Task: estimate the HSE12s result for B20 NiSi [P213].
Answer: lowest zone-center optical phonon frequency (negative if imaginary) 107.5 cm-1